Cs<sub>2</sub>SnI<sub>4</sub> (I4/mmm) by r²SCAN+rVV10 -> average electron effective mass 0.21 m₀
monoclinic wolframite-type copper tungstate (P2/c) by DFT-r2SCAN -> average electron effective mass 3.40 m₀
VK2RbSe4 (I-42m) by r²SCAN+rVV10 -> average electron effective mass 1.30 m₀
Rb<sub>2</sub>Li<sub>2</sub>HfO<sub>4</sub> (C2/m) by DFT-r2SCAN -> average electron effective mass 0.82 m₀
Li<sub>4</sub>Dy<sub>3</sub>ScSe<sub>8</sub> (R-3m) by DFT-r2SCAN -> average electron effective mass 0.63 m₀
MgAl2HfO6 (R3) by BLYP -> average electron effective mass 0.59 m₀
Cs<sub>2</sub>Rb<sub>3</sub>LiF<sub>6</sub> (C2) by r²SCAN+D4 -> average electron effective mass 0.57 m₀
AuAmBr<sub>6</sub> (C2/m) by r²SCAN+rVV10 -> average electron effective mass 1.70 m₀
GeBrF3 (Cmc21), at 3 GPa by HSE06+D3 -> average electron effective mass 0.52 m₀
C<sub>8</sub>H<sub>18</sub>N<sub>2</sub>NiP<sub>2</sub>S<sub>2</sub> (P2<sub>1</sub>/c) by r²SCAN+rVV10 -> average electron effective mass 11.00 m₀
Ag<sub>2</sub>MgZrSeS<sub>3</sub> (Pm) by TASK -> average electron effective mass 0.64 m₀
SiP2O6F2 (P-3) by HSE06+D3 -> average electron effective mass 0.54 m₀
Y<sub>2</sub>Ga<sub>2</sub>AlAs<sub>5</sub> (R3m) by DFT-r2SCAN -> average electron effective mass 0.09 m₀
PdHgF<sub>6</sub> (R-3) by DFT-r2SCAN -> average electron effective mass 2.50 m₀
AgAuC<sub>2</sub>N<sub>2</sub>S<sub>2</sub> (Pmn2<sub>1</sub>) by HISS -> average electron effective mass 0.69 m₀
β-rubidium silanide by DFT-r2SCAN -> average electron effective mass 0.71 m₀
alpha′-gallium(III) sulfide (Cc) by DFT-r2SCAN -> average electron effective mass 0.30 m₀
SrPa(BO<sub>3</sub>)<sub>2</sub> (R-3) by DFT-r2SCAN -> average electron effective mass 1.80 m₀
cyclohexaselenium (selenium), at 3 GPa by HSE06+D3 -> average electron effective mass 0.31 m₀
C<sub>3</sub>H<sub>9</sub>NO<sub>3</sub>S (P2<sub>1</sub>2<sub>1</sub>2<sub>1</sub>) by r²SCAN+rVV10 -> average electron effective mass 2.10 m₀
sulfur (P3<sub>2</sub>21), at 1.5 GPa by HSE06+D3 -> average electron effective mass 0.70 m₀
CsRbCuBr<sub>4</sub> (P2<sub>1</sub>/m) by r²SCAN+rVV10 -> average electron effective mass 3.10 m₀
AgSbSeS (R3m) by r²SCAN+rVV10 -> average electron effective mass 1.50 m₀
Be<sub>2</sub>CdZnTe<sub>4</sub> (P3m1) by DFT (LDA) -> average electron effective mass 0.12 m₀